Simulation summary

r2SCAN run on tetragonal Al2AgTi [#123] finished: distance to the convex hull = 53 meV per atom, cohesive energy of the solid = 3.98 eV/atom, total DOS at the Fermi energy = 0.45 per eV per atom, Sommerfeld parameter γ from the bare DOS at EF = 4.24 mJ/(mol K²), mass density = 5.46 g/cm3
PBEsol+DMFT run on Nb5WSn2 [P-4m2] finished: Sommerfeld parameter γ = 24.664 mJ/(mol K²)